At the r2SCAN+rVV10 level, C₉H₈N₂S₅ [No. 2] shows a formation energy relative to the convex hull of 276 meV atom⁻¹, a cohesive energy of 4.62 eV atom⁻¹ and a density ρ of 1.66 g/cm3.
According to r2SCAN+rVV10, K2LiCrSe4 [Fddd] has a resistivity–mean free path product along the worst axis of 539 ×10⁻¹⁶ Ω m² and a current spin polarization of 100 %.
At the HSE06 with spin–orbit coupling level, valence-band holes in Rb₂LiAsO₄ [No. 36] (remark: The holes are so heavy that they may hop rather than move in bands, which the calculation assumes) shows a Seebeck coefficient S at T = 900 K and doping concentration 1e+18 cm⁻³ of 834 μV/K, a Seebeck coefficient S at T = 900 K and doping concentration 1e+19 cm⁻³ of 636 μV/K, a Seebeck coefficient S at T = 900 K and doping concentration 1e+20 cm⁻³ of 437 μV/K and a Seebeck coefficient S at T = 900 K and doping concentration 1e+21 cm⁻³ of 239 μV/K.
At the r2SCAN+rVV10 with dielectric-dependent hybrid r2SCAN band edges level, F-43m AlAs(110) on P-4m2 InGaP2(112) [zincblende (110)], fit 4 (remark: this method missed its lab check) shows a hole barrier from the film into the substrate of -0.25 eV and an electron barrier from the substrate into the film of 0.09 eV.
According to r2SCAN+rVV10, K₂FeSe₂ [No. 72] has an EFG tensor eigenvalue Vzz for K of -0.92 ×10²¹ V/m², an asymmetry parameter η of the K EFG tensor of 0.18, a magnitude of CQ(K) of 1.33 MHz, a maximum potassium nuclear quadrupole resonance (NQR) frequency of 0.671 MHz, an EFG tensor eigenvalue Vzz for Fe of -1.60 ×10²¹ V/m² and an asymmetry parameter η of the Fe EFG tensor of 0.12.
According to r2SCAN+rVV10, K₃TlNp₂S₆ [No. 12] has a ΔHf of -1.59 eV atom⁻¹.
At the r2SCAN+rVV10 with HSE06 band edges level, Pna21 CdP2(100) on P4/nmm BiOF(001) shows a hole barrier from the film into the substrate of 2.91 eV.
At the DFT-r2SCAN level, TiV₂Pt [No. 40] shows a volume per atom of 14.4 Å3/atom.
According to r2SCAN+rVV10, a Ta₄AlC₃(0001)/LiZn(111) stack has an ideal work of separation (W_sep) of 2.52 J m-2, a shortest interfacial contact distance of 2.66 angstrom and a work function difference (film minus the substrate) of 1.96 eV.
According to DFT-r2SCAN, ordered Ba₀.₈Sr₀.₂F₂ [No. 87] (evaluated at temperature T = 300 K) has a wavenumber below which modes carry 50% of the heat in a polycrystal with 100 nm grains of 59 1/cm and a wavenumber below which modes carry 90% of the heat in a polycrystal with 100 nm grains of 144 1/cm.
At the OFR2 level, Ge₂Sn₄Se₅Te [No. 156] shows a volume per atom of 25.8 Å3/atom.
According to DFT-r2SCAN, La₆Ga₂Sn [No. 71] has a shear modulus of 14.1 GPa, a Young's modulus (Y) of 37.5 GPa, a Poisson's ratio (μ) of 0.33, a density ρ of 6.18 g/cm3 and a bulk modulus B of 36.4 GPa.
According to r2SCAN+rVV10, a ThSe₂(001)/KInTe₂(100) stack has an ideal work of separation (W_sep) of 0.54 J m-2, a shortest interfacial contact distance of 3.15 angstrom and an interface dipole Δ of 0.81 eV.
According to DFT-r2SCAN, Zr4InN [P2/m] has a shear modulus of 54.6 GPa, a Young's modulus (Y) of 142 GPa, a Poisson's ratio (μ) of 0.30, a density ρ of 6.98 g/cm3, a bulk modulus B of 121 GPa and a universal anisotropic index of 0.87.
At the DFT-HSE06 level, lithium antimonate [No. 52] shows a ΔHf of -1.71 eV atom⁻¹.
At the r2SCAN+rVV10 level, RbPdTe [No. 12] shows an EFG tensor eigenvalue Vzz for Rb of -2.55 ×10²¹ V/m², an asymmetry parameter η of the Rb EFG tensor of 0.23, a magnitude of CQ(Rb) of 8.23 MHz, a maximum rubidium nuclear quadrupole resonance (NQR) frequency of 4.15 MHz, an EFG tensor eigenvalue Vzz for Pd of 4.35 ×10²¹ V/m² and an asymmetry parameter η of the Pd EFG tensor of 0.98.